Bi6SeO12 (No. 148), point defect F_O, 18f site at (0.04, 0.16, 0.89), in equilibrium with the host's decomposition products; r²SCAN with HSE06 band edges (remark: further charges may be stable); formation energy with Fermi level at valence band top (charge +1) -1.23 eV; formation energy with Fermi level at valence band top (charge -1) 1.32 eV